KZnBi (P63/mmc) by r²SCAN+rVV10 -> cell volume V 195.6 Å³, number of atoms in the cell 6
PbCl2 (#225) by r²SCAN+rVV10 -> cell volume V 337.2 Å³, number of formula units Z 4